Computed values

orthorhombic LaAsTe(001) with a hexagonal nickel antimonide (10-11) overlayer was studied in r2SCAN+rVV10 with HSE06 band edges (remark: this method failed a lab check: a barrier's change between two metals on one substrate), where its electron barrier equals 0.20 eV. Within r2SCAN meta-GGA, Zr3NbFe8 in R3m is found to have an elastic constant (C11) of 264 GPa, an elastic constant (C12) of 85.8 GPa, an elastic constant (C13) of 78.7 GPa, an elastic constant (C33) of 271 GPa, an elastic constant (C44) of 82.2 GPa and an elastic constant (C14) of -9.6 GPa. Y2CrC2 in C2/m was studied in r2SCAN meta-GGA, where its electrons per atom (filled shells, Y 4d) equals 1.9, its electrons per atom (filled shells, Cr 3d) equals 4.9, its band centre from the Fermi level (filled shells, Cr 3d) equals -2.37 eV, its electrons per atom (filled shells, C 2p) equals 3.3 and its band centre from the Fermi level (filled shells, C 2p) equals -2.76 eV. Within DFT (PBEsol), ordered AlP0.125As0.375Sb0.5 in C2 (+0.75% axial strain in the [010] direction) is found to have a volume of 25.6 Å³ per atom. CrRu2Zn in P4/mmm was studied in r2SCAN meta-GGA, where its elastic constant C33 equals 291.9 GPa, its elastic constant C44 equals 127.7 GPa and its Poisson's ratio (Hill average) equals 0.347. Within r2SCAN meta-GGA, RhSnTe in P21/c (remark: doubtful: the gap is so narrow that the bands may be inverted) is found to have an electron effective mass of 0.34 electron masses. Within r2SCAN+rVV10, ordered SnSe1.5S0.5 in Pm is found to have an elastic constant (C44) of 42.4 GPa, an elastic constant (C55) of 9.0 GPa, an elastic constant (C66) of 9.0 GPa, an elastic constant (C15) of 0.0 GPa, an elastic constant (C25) of -0.9 GPa and an elastic constant (C35) of 1.1 GPa. MoO3 (molybdenum trioxide) in P2/c was studied in r2SCAN+U, where its shear modulus equals 42 GPa and its Young's modulus equals 89 GPa. GaAl3N3P in Cm was studied in HSE06 hybrid DFT, where its lowest optical phonon at the zone centre (negative if imaginary) equals 146.5 cm⁻¹. Y2Rh5ZnGe2 in P4/mbm was studied in r2SCAN meta-GGA, where its states at the Fermi level equals 0.18 per eV per atom. Ni2Au3CuSn6 in P-31m was studied in MS2 (remark: doubtful: it includes the strain energy of another functional's geometry), where its formation energy equals -0.27 eV per atom. AgInS2 (silver indium sulfide) in Pna21 was studied in r2SCAN meta-GGA, where its formation energy equals -0.57 eV per atom. La2PdIn3 in Pmm2 was studied in r2SCAN meta-GGA, where its reflectance (450 nm) equals 46 %, its reflectance (550 nm) equals 51 %, its reflectance (633 nm) equals 51 % and its reflectance (650 nm) equals 52 %. Within HSE06 hybrid DFT, Si on Al's site next to a vacancy of N in wurtzite AlN in P63mc (remark: Si_Al–v_N(+4) may not be converged) is found to have a net spin moment (charge +4) of 0 μB. Hf5CN4 in C2/m was studied in optB88-vdW, where its density of states within about 0.2 eV of the Fermi level equals 0.275 states/eV per atom. Ta3V3Sn2 in R32 was studied in r2SCAN meta-GGA, where its log moment slope with log volume equals 6.85 and its hydrostatic bulk modulus equals 161 GPa. InZr4N4 in I4/mmm was studied in r2SCAN meta-GGA, where its magnetic moment equals 0.00 μB per atom. Within r2SCAN meta-GGA, Mn2Pt9Au in P4/mmm is found to have a nearest neighbours (Mn–Pt) of 2.73 Å, a nearest neighbours (Pt–Pt) of 2.75 Å and a nearest neighbours (Pt–Au) of 2.78 Å. Within r2SCAN+rVV10, amorphous Al79P21 oxide (remark: a learned potential made the glass) is found to have a harmonic heat capacity (100 K) of 0.241 J/(g K), a harmonic heat capacity (150 K) of 0.404 J/(g K), a harmonic heat capacity (200 K) of 0.548 J/(g K), a harmonic heat capacity (250 K) of 0.667 J/(g K), a harmonic heat capacity (300 K) of 0.764 J/(g K) and a harmonic heat capacity (400 K) of 0.903 J/(g K). Rb6AuH3Cl2 in C2/m was studied in r2SCAN with spin–orbit coupling, where its valence spin splitting equals 0.00 meV, its valence spin splitting coefficient α equals 0.00 eV Å, its conduction spin splitting equals 0.00 meV and its conduction spin splitting coefficient α equals 0.00 eV Å. Within r2SCAN meta-GGA, CaPdF6 in R-3 is found to have a percent change of axes for 1 percent of volume (a) of 0.52 and a percent change of axes for 1 percent of volume (c) of -0.04. VPd9Cu2 in P4/mmm was studied in r2SCAN meta-GGA, where its states at the Fermi level per eV per atom of its element (V 3d) equals 1.84, its states at the Fermi level per eV per atom of its element (Pd 4d) equals 1.02 and its states at the Fermi level per eV per atom of its element (Cu 3d) equals 0.22. cubic zinc selenide (110)/tetragonal Cu2HgGeS4(001), fit 2 was studied in r2SCAN+rVV10, where its work of separation equals 0.352 J/m², its shortest distance across equals 2.53 Å and its interface dipole equals 0.178 eV. Pd12Au6In in R-3 was studied in r2SCAN meta-GGA, where its states at the Fermi level equals 0.76 per eV per atom. Within PBEsol+D3(BJ), C20H18 in C2 is found to have a theoretical smallest direct gap of 3.147 eV. SbO(PO4) in C2/c (temp. 300 K) was studied in r2SCAN meta-GGA, where its frequency below which heat is carried in 100 nm grains (50%) equals 93 cm-1 and its frequency below which heat is carried in 100 nm grains (90%) equals 268 cm-1. TlAg2UCl8 in P-1 was studied in HSE06 hybrid DFT, where its theoretical band gap equals 1.59 eV. Sr2Au4GaGe3 in P-4m2 was studied in r2SCAN meta-GGA, where its quadrupole coupling size (Ga) equals 19.0 MHz and its highest NQR line (Ga) equals 9.48 MHz. Within r2SCAN meta-GGA, VMoRu2 in P4/mmm is found to have a unscreened plasma energy of free electrons of 5.18 eV, a least unscreened plasma energy over polarisations of 3.68 eV, a lowest plasmon of 10.62 eV, a plasmonic quality −ε1/ε2 at 633 nm of 0.03, a sunlight absorbed by an opaque piece of 33 % and a daylight through a 10 nm film of 10 %. Within r2SCAN meta-GGA, Pt6AuZn in P4/mmm is found to have a field gradient Vzz (Zn) of -0.85 ×10²¹ V/m², a field gradient's asymmetry (Zn) of 0.00, a quadrupole coupling size (Zn) of 2.52 MHz and a highest NQR line (Zn) of 0.756 MHz. CdSn2As2 in R-3m was studied in DFT (PBEsol) (remark: without LO-TO splitting), where its highest zone-center phonon equals 177 cm⁻¹. nickel monoaluminide (110) deposited on rock salt-structured niobium nitride (110) was studied in r2SCAN+rVV10, where its spacing equals 1.90 Å.